First-principles data

crystal, symmetry, functional, layer-to-layer distance in the crystal [Å], shortest interlayer contact [Å]
Nb2NiSe2S4, "C2/m, No. 12", r²SCAN+rVV10, 5.98, 3.46
C6H6LiNO4, "P2_1/c, No. 14", r²SCAN+rVV10, 8.54, 1.75
GaSBr, "Pca2_1, No. 29", r²SCAN+rVV10, 8.06, 3.84